Calculated properties

Calculations on InAu₂Sb [Pm, monoclinic] (+1.5% [010] uniaxial strain) with MACE-MPA-0 (machine-learned potential) yield a lowest optical phonon at the zone centre (negative if imaginary) of 32.18 cm⁻¹.
With r2SCAN meta-GGA, we obtain for YCrMnSi2 [I-4m2] a mean Bader basin volume (Y) of 15.2 Å³, a mean Bader basin volume (Cr) of 13.3 Å³, a mean Bader basin volume (Mn) of 14.0 Å³ and a mean Bader basin volume (Si) of 20.9 Å³.
Calculations on electrons in AlTaO4 [Pbcn] with HSE06 + spin-orbit coupling yield a Seebeck coefficient at 900 K (doping 1e+18 per cm³) of -730 μV/K, a Seebeck coefficient at 900 K (doping 1e+19 per cm³) of -532 μV/K, a Seebeck coefficient at 900 K (doping 1e+20 per cm³) of -334 μV/K and a Seebeck coefficient at 900 K (doping 1e+21 per cm³) of -145 μV/K.
With r2SCAN+rVV10, we obtain for RbNa₂Ag₃As₂ [R-3m, rhombohedral] a quadrupole coupling size (As) of 27.3 MHz and a highest NQR line (As) of 13.6 MHz.
With r2SCAN meta-GGA, we obtain for SrScAu [P4/nmm, tetragonal] a resistivity times mean free path along worst axis of 47.8 ×10⁻¹⁶ Ω m² and a spin polarisation of current of -14 %.
Calculations on Sn₃SbSe₆ [P2₁/m, monoclinic] with r2SCAN+rVV10 yield a volume of 27.1 Å³ per atom.
With r2SCAN + spin-orbit coupling, we obtain for CoIr₃ [Pmmn, orthorhombic] a spin magnetisation of 0.63 T.
With r2SCAN meta-GGA, we obtain for TiPtNiZn [I-4m2, tetragonal] a lattice constant a of 3.856 Å, a lattice constant c of 7.294 Å, a density of 11.24 g/cm³ and a mean distance to the nearest neighbour of 2.654 Å.
With optB88-vdW, we obtain for BeAu₂F₄ [I-42m, tetragonal] (remark: doubtful: it includes the strain energy of another functional's geometry) a formation energy of -1.66 eV per atom.
With r2SCAN+SOC, we obtain for Si substituting for Al (10-fold site) in NiAl5 [I4/mcm] (1 in 40) a density of states within about 0.4 eV of the Fermi level of 0.273 states/eV per atom.
With r2SCAN meta-GGA, we obtain for a (10-14) slab of potassium hexanitroruthenate(II) (K₄Ru(NO₂)₆) [R-3, rhombohedral] (top layer O, then O, K (out of KN), N (out of KN), O and K) a surface energy of 0.23 J/m².
With PET-MAD-S 1.6 (machine-learned potential), we obtain for SrMg₂Au₂Pb₂ [R-3m, rhombohedral] a shear modulus (Hill average) of 18.28 GPa, a Young's modulus (Hill average) of 47.81 GPa, an elastic constant C11 of 101.6 GPa, an elastic constant C12 of 36.59 GPa, an elastic constant C13 of 20.64 GPa and an elastic constant C33 of 47.39 GPa.
With r2SCAN meta-GGA, we obtain for BaMnS₂ [Pnma, orthorhombic] a calculated least direct gap of 2.09 eV.
Calculations on Co₅Ni₇ [Cmmm, orthorhombic] with EAM (force field) yield a volume of 11.0 Å³ per atom.
With revPBE+D3, we obtain for zincblende gallium phosphide [F-43m, cubic] an isotropic shear modulus of 53.3 GPa, an isotropic Young's modulus of 133 GPa, an isotropic Poisson's ratio of 0.245, an elastic constant C11 of 135 GPa, an elastic constant C12 of 62.4 GPa and an elastic constant C13 of 62.4 GPa. As measured, it has a shear modulus of 56 GPa (polycrystal, 298 K), a Young's modulus of 140 GPa, a Poisson's ratio of 0.307 (zincblende), a C11 of 141.2 GPa (single crystal, 300 K) and a C12 of 62.03 GPa (zinc blende, 300 K).
Calculations on Sr4TeSe3 [P4/mmm] with r2SCAN+D3(BJ) yield a lowest optical phonon at the zone centre (negative if imaginary) of 44.14 cm⁻¹, a mean electronic relative permittivity of 4.909, a long-wavelength refractive index (mean over directions) of 2.216 and a birefringence (extraordinary less ordinary index) of -0.008.